## KU3O9 (space group Cmmm)
HSE06 results
computed electronic band gap: 2.80 eV

## LiSrBi intermetallic (space group P6_3/mmc, hexagonal)
LDA results
direction-averaged hole mass mh (harmonic mean): 0.101 m_0

## C6H7NO3S (space group P21/c)
r²SCAN+rVV10 results
energy above hull (E_hull): 181 meV/atom
E_coh: 4.80 eV per atom
ρ_calc: 1.74 g/cm³

## Cd6Zn2SSe7 (space group P3m1, trigonal)
MACE-MPA-0 (machine-learned potential) results
lowest zone-centre optic mode frequency (negative when imaginary): 17.26 cm⁻¹

## Ag3IO6 (space group C2/m, monoclinic)
r²SCAN shifted to the HSE06 gap results
index of refraction at 589 nm for light polarized 33° from the c-axis: 1.16
nb(589 nm): 1.52
refractive index at 589 nm in a direction 11° from the a axis: 2.19

## CdHgSeTe (space group Cm, monoclinic)
PBEsol results
a-axis length: 7.738 angstrom
lattice constant b: 4.474 angstrom
lattice constant c: 14.80 angstrom
ρ_calc: 6.841 g/cm³
average nearest-neighbor distance: 2.705 angstrom
average bond length from Hg to its 4 closest atoms: 2.712 angstrom

## Fm-3m BaS(100) on F-43m InP(110)
r²SCAN+rVV10 results
work of interfacial separation: 0.42 J m-2
shortest nearest-neighbor distance across the interface: 2.59 angstrom
interface dipole: -1.54 eV

## strontium copper scandium selenide SrCuScSe3 (space group P2_1/m, monoclinic), p-type carriers
HSE06 with spin–orbit coupling results
thermopower S with 1e+18 carriers/cm³ at 300 K: 528 μV K⁻¹
thermopower S with 1e+19 carriers/cm³ at 300 K: 333 μV K⁻¹
thermopower S with 1e+20 carriers/cm³ at 300 K: 158 μV K⁻¹
thermopower S with 1e+21 carriers/cm³ at 300 K: 23 μV K⁻¹

## Na2HgSiS4 (space group I-4)
r²SCAN+rVV10 results
electron mass m* in the basal (ab) plane: 0.37 m_0
me* along c: 0.38 m_0

## AgCdAlTe3 (space group Cm)
G0W0 with spin-orbit coupling results
computed electronic band gap: 1.46 eV

## lithium manganese telluride Li2Mn2Te3 (space group P-3m1, trigonal)
r²SCAN+rVV10 results
cell volume per atom: 27.0 Å3/atom

## I-42d MgGeAs2(110) on I-42d AgGaSe2(110), fit 3
r²SCAN+rVV10 with HSE06 band edges results
remark: this method missed its lab check
VBM of MgGeAs2 relative to AgGaSe2: 0.38 eV
CBM of MgGeAs2 relative to AgGaSe2: 0.50 eV

## AgAu (space group I41/amd)
r2SCAN results
average interband ε₂ between 800 and 2500 nm: 17

## 1L-MoTeSe/1L-WSeTe
r²SCAN+rVV10 with HSE06 band edges results
remark: this method failed a lab check: barrier for holes
VBM of WSeTe relative to MoTeSe: 1.02 eV

## Ti3TeO8 (space group P1)
r2SCAN results
remark: signs depend on the cell's orientation
piezoelectric coefficient d11: -7.1 pC/N
piezoelectric coefficient d12: -6.3 pC/N
piezoelectric coefficient d13: -9.5 pC/N
piezoelectric coefficient d14: -7.8 pC/N
piezoelectric coefficient d15: 1.3 pC/N
piezoelectric coefficient d16: 11.3 pC/N

## tetragonal tin dioxide (100) covered by trigonal nickel ditelluride (0001)
r²SCAN+rVV10 results
remark: this method failed a lab check: work of separation
work of interfacial separation: 0.473 J m-2

## Sr2CaNAs (space group Imma, orthorhombic), substitutional carbon on the arsenic site (C_As), on 1 of 6 sublattice sites
r²SCAN+D3(BJ) results
ΔE_sub: 5.99 eV

## cadmium zirconium oxide Cd2Zr3O8 (space group C2/m, monoclinic), -2.4% strain applied along the [001] axis
PBEsol results
cell volume per atom: 13.9 Å3/atom

## lutetium protactinium oxide LuPa2O6 (space group Immm, orthorhombic)
r2SCAN results
⟨q_Bader⟩(Lu): 2.26 e
⟨q_Bader⟩(Pa): 2.85 e
⟨q_Bader⟩(O): -1.33 e

## tantalum titanium nitride Ta3Ti2N5 (space group P-6m2, hexagonal)
OFR2 results
remark: doubtful: it includes the strain energy of another functional's geometry
E_form: -1.50 eV per atom

## NaAu(SO4)2 (space group P2_1/c, monoclinic), mobile electrons
HSE06 with spin–orbit coupling results
remark: The electrons are so heavy that they may hop rather than move in bands, which the calculation assumes
thermopower S with 1e+18 carriers/cm³ at 900 K: -828 μV K⁻¹
thermopower S with 1e+19 carriers/cm³ at 900 K: -629 μV K⁻¹
thermopower S with 1e+20 carriers/cm³ at 900 K: -430 μV K⁻¹
thermopower S with 1e+21 carriers/cm³ at 900 K: -225 μV K⁻¹

## amorphous Si13Sb32Te55 (at.%)
r²SCAN+rVV10 results
remark: a learned potential made the glass
cv (harmonic, 500 K): 0.218 J g⁻¹ K⁻¹
cv (harmonic, 600 K): 0.219 J g⁻¹ K⁻¹

## Li7Ga intermetallic (space group P-1, triclinic)
r2SCAN results
cell volume per atom: 17.9 Å3/atom

## barium aluminum arsenide Ba3Al3As5 (space group R-3c, rhombohedral), substitutional lanthanum on the barium site (La_Ba), at (0, 0, 0.25) on Wyckoff site 6a, growth optimized to form this defect
r²SCAN+rVV10 with HSE06 band edges results
energy of formation for net charge +1 with the electron chemical potential at the VBM: -0.41 eV